r²SCAN with HSE06 band edges gives B incorporated on the Si sublattice in 6H-silicon carbide [P63mc] (2b site (1/3, 2/3, 0.17), under the growth conditions most favorable for the defect) (remark: further charges may be stable) a midgap formation energy of 1.52 eV.

r2SCAN predicts that BaYSn2 [P4/mmm] has a NN Sn–Sn separation of 2.94 Å, a first-neighbor distance r(Y–Sn) of 3.27 Å and a first-neighbor distance r(Ba–Sn) of 3.71 Å.

r²SCAN+U predicts that K3CeCr2O8 [Cm] has an energy above the convex hull of 102 meV atom⁻¹ and a density of 3.53 g/cm^3.

r²SCAN+rVV10 gives C10H13Br2N [Fdd2] an energy separation ΔE to the next valence band of 0.13 eV.

r²SCAN + SOC gives free holes in Li4(OH)3Br [P21/m] (remark: The holes are so heavy that they may hop rather than move in bands, which the calculation assumes) a Seebeck coefficient at 900 K and a carrier concentration of 1e+18 cm⁻³ of 867 μV K⁻¹, a Seebeck coefficient at 900 K and a carrier concentration of 1e+19 cm⁻³ of 669 μV K⁻¹, a Seebeck coefficient at 900 K and a carrier concentration of 1e+20 cm⁻³ of 471 μV K⁻¹ and a Seebeck coefficient at 900 K and a carrier concentration of 1e+21 cm⁻³ of 275 μV K⁻¹.

HSE06 gives NaCe3S6 [Cmc21] a max. abs. magnetic moment per Ce atom (within atomic spheres) of 0.67 μB and a max. abs. magnetic moment per S atom (within atomic spheres) of 0.13 μB.

r2SCAN predicts that Ca6MgAl2 [Immm] has a spin polarization at the Fermi level of -13 %.

r²SCAN+rVV10 predicts that Y5Ga2Sb2 [Cmce] has an electron occupation of the 5s subshell per antimony atom of 1.5, a mean energy of the filled antimony 5s states measured from the Fermi level of -9.72 eV, an electron occupation of the 5p subshell per antimony atom of 3.9 and a mean energy of the filled antimony 5p states measured from the Fermi level of -2.89 eV.